Calculated properties

Crystal, Symmetry, Functional, ħω_p [eV], Fermi velocity vF (rms) [×10⁵ m/s], Interconnect figure of merit ρλ [×10⁻¹⁶ Ω m²], Smallest intraband plasma frequency [eV], Drude plasma energy (maximum over directions) [eV], Resistivity × MFP along the best axis [×10⁻¹⁶ Ω m²]
monoclinic NNi₂Y₆, #14, r2SCAN, 1.69, 1.56, 29.4, 1.57, 1.79, 25.7